When rhombohedral Hf2Nb2MoC5 (space group R-3m) is calculated with DFT-PBE, the unit cell volume (hexagonal axes) is 346.7 Å³ and the number of formula units Z is 3.